compound	space group	system	method	result
Sr2MgAlN3	P-1, No. 2	-	PET-MAD, harmonic, on a structure that the potential relaxed and DFT didn't	upper edge divided by lower edge of the lowest-frequency gap in the phonon spectrum computed with a machine-learning force field (1 without a gap) 1.05; zero-point vibrational energy (ZPVE) from a machine-learning interatomic potential 63.0 meV/atom; MLIP vibrational entropy S_vib at 298 K 144.9 J/(mol K)
YRu3B2	P6/mmm, No. 191	element: Y	a learned potential, harmonic, on a structure that the potential relaxed and DFT didn't	upper edge divided by lower edge of the lowest-frequency gap in the phonon spectrum computed with a machine-learning force field (1 without a gap) 1.08; zero-point vibrational energy (ZPVE) from a machine-learning interatomic potential 50.2 meV/atom; MLIP vibrational entropy S_vib at 298 K 157.2 J/(mol K); Y phonon band center (MLIP) 128 cm⁻¹; 1D u_rms (Y, 298 K, ML potential) 0.103 Å
ScTaO3S	C2/m, No. 12	-	PET-MAD, harmonic, on a structure that the potential relaxed and DFT didn't	upper edge divided by lower edge of the lowest-frequency gap in the phonon spectrum computed with a machine-learning force field (1 without a gap) 1.03; zero-point vibrational energy (ZPVE) from a machine-learning interatomic potential 65.2 meV/atom; MLIP vibrational entropy S_vib at 298 K 119.4 J/(mol K)
Ge2MoO7	P21/c	-	PET-MAD, harmonic, on a structure that the potential relaxed and DFT didn't	upper edge divided by lower edge of the lowest-frequency gap in the phonon spectrum computed with a machine-learning force field (1 without a gap) 1.06; zero-point vibrational energy (ZPVE) from a machine-learning interatomic potential 78.0 meV/atom; MLIP vibrational entropy S_vib at 298 K 161 J/(mol K)
InAlTe3	Cc, No. 9	-	a learned potential, harmonic, on a structure that the potential relaxed and DFT didn't	upper edge divided by lower edge of the lowest-frequency gap in the phonon spectrum computed with a machine-learning force field (1 without a gap) 1.17; zero-point vibrational energy (ZPVE) from a machine-learning interatomic potential 26.2 meV/atom; MLIP vibrational entropy S_vib at 298 K 208.0 J/(mol K)
NaSi6N4	Cc, No. 9	-	a learned potential, harmonic, on a structure that the potential relaxed and DFT didn't	upper edge divided by lower edge of the lowest-frequency gap in the phonon spectrum computed with a machine-learning force field (1 without a gap) 1.09; zero-point vibrational energy (ZPVE) from a machine-learning interatomic potential 91.8 meV/atom; MLIP vibrational entropy S_vib at 298 K 145 J/(mol K)
Hf2GeO6	C2/c, No. 15	-	PET-MAD, harmonic, on a structure that the potential relaxed and DFT didn't	upper edge divided by lower edge of the lowest-frequency gap in the phonon spectrum computed with a machine-learning force field (1 without a gap) 1; zero-point vibrational energy (ZPVE) from a machine-learning interatomic potential 73.6 meV/atom; MLIP vibrational entropy S_vib at 298 K 161.1 J/(mol K)
NdPd3H4	Imm2, No. 44	-	PET-OMat, harmonic, on a structure that the potential relaxed and DFT didn't	upper edge divided by lower edge of the lowest-frequency gap in the phonon spectrum computed with a machine-learning force field (1 without a gap) 2.94; zero-point vibrational energy (ZPVE) from a machine-learning interatomic potential 89.8 meV/atom; MLIP vibrational entropy S_vib at 298 K 191.2 J/(mol K)
YCu3O6	P6_3mc, No. 186	-	PET-MAD, harmonic, on a structure that the potential relaxed and DFT didn't	upper edge divided by lower edge of the lowest-frequency gap in the phonon spectrum computed with a machine-learning force field (1 without a gap) 1.02; zero-point vibrational energy (ZPVE) from a machine-learning interatomic potential 68.7 meV/atom; MLIP vibrational entropy S_vib at 298 K 186 J/(mol K)
Bi2CuInO6	P-1, No. 2	-	PET-MAD, harmonic, on a structure that the potential relaxed and DFT didn't	upper edge divided by lower edge of the lowest-frequency gap in the phonon spectrum computed with a machine-learning force field (1 without a gap) 1; zero-point vibrational energy (ZPVE) from a machine-learning interatomic potential 52.9 meV/atom; MLIP vibrational entropy S_vib at 298 K 254 J/(mol K)
Ba3Zn3N4	C2, No. 5	-	PET-MAD, harmonic, on a structure that the potential relaxed and DFT didn't	upper edge divided by lower edge of the lowest-frequency gap in the phonon spectrum computed with a machine-learning force field (1 without a gap) 1.09; zero-point vibrational energy (ZPVE) from a machine-learning interatomic potential 45.6 meV/atom; MLIP vibrational entropy S_vib at 298 K 304 J/(mol K)
Pr2C2Te	C2/c	-	a learned potential, harmonic, on a structure that the potential relaxed and DFT didn't	upper edge divided by lower edge of the lowest-frequency gap in the phonon spectrum computed with a machine-learning force field (1 without a gap) 1.79; zero-point vibrational energy (ZPVE) from a machine-learning interatomic potential 52.6 meV/atom; MLIP vibrational entropy S_vib at 298 K 155.5 J/(mol K)
BSF7	P2_13, No. 198	-	a learned potential, harmonic, on a structure that the potential relaxed and DFT didn't	upper edge divided by lower edge of the lowest-frequency gap in the phonon spectrum computed with a machine-learning force field (1 without a gap) 1.14; zero-point vibrational energy (ZPVE) from a machine-learning interatomic potential 81.1 meV/atom; MLIP vibrational entropy S_vib at 298 K 216.9 J/(mol K)
ZrO (zirconium monoxide)	C2/m, No. 12	-	a learned potential, harmonic, on a structure that the potential relaxed and DFT didn't	upper edge divided by lower edge of the lowest-frequency gap in the phonon spectrum computed with a machine-learning force field (1 without a gap) 1.08; zero-point vibrational energy (ZPVE) from a machine-learning interatomic potential 56.7 meV/atom; MLIP vibrational entropy S_vib at 298 K 42.4 J/(mol K)
Li2NiTiO4	P2/m, No. 10	-	a learned potential, harmonic, on a structure that the potential relaxed and DFT didn't	upper edge divided by lower edge of the lowest-frequency gap in the phonon spectrum computed with a machine-learning force field (1 without a gap) 1; zero-point vibrational energy (ZPVE) from a machine-learning interatomic potential 69.3 meV/atom; MLIP vibrational entropy S_vib at 298 K 130.4 J/(mol K)
Ba15Sr7GdCrAs16	P1	-	a learned potential, harmonic, on a structure that the potential relaxed and DFT didn't	upper edge divided by lower edge of the lowest-frequency gap in the phonon spectrum computed with a machine-learning force field (1 without a gap) 1; zero-point vibrational energy (ZPVE) from a machine-learning interatomic potential 19.1 meV/atom; MLIP vibrational entropy S_vib at 298 K 1852 J/(mol K)